DFT results

According to r2SCAN shifted to the HSE06 gap, TlCeF6 [Fm-3m] has a direct absorption at 589 nm of 87 per μm and an efficiency of an ideal solar cell 0.5 μm thick by direct absorption of 10.6 %. At the r2SCAN shifted to the HSE06 gap level, Cu6GaO8Cl [Fm-3m] shows a direct absorption at 589 nm of 15 per μm and an efficiency of an ideal solar cell 0.5 μm thick by direct absorption of 19.2 %. At the r2SCAN shifted to the HSE06 gap level, TaMnCoAl [F-43m] shows a direct absorption at 589 nm of 22 per μm and an efficiency of an ideal solar cell 0.5 μm thick by direct absorption of 28.6 %. At the r2SCAN shifted to the HSE06 gap level, Ba2AmSnO6 [Fm-3m] shows a direct absorption at 589 nm of 0.00 per μm and an efficiency of an ideal solar cell 0.5 μm thick by direct absorption of 7.3 %. According to r2SCAN shifted to the HSE06 gap, Rb2BiF6 [P21/c] has a direct absorption at 589 nm of 0.00 per μm. At the r2SCAN+U shifted to the HSE06 gap level, MgMo2O4 [Fd-3m] shows a direct absorption at 589 nm of 0.00 per μm and an efficiency of an ideal solar cell 0.5 μm thick by direct absorption of 5.1 %. At the r2SCAN shifted to the HSE06 gap level, Ba2BiInO6 [Pn-3] shows a direct absorption at 589 nm of 8.6 per μm and an efficiency of an ideal solar cell 0.5 μm thick by direct absorption of 21.2 %.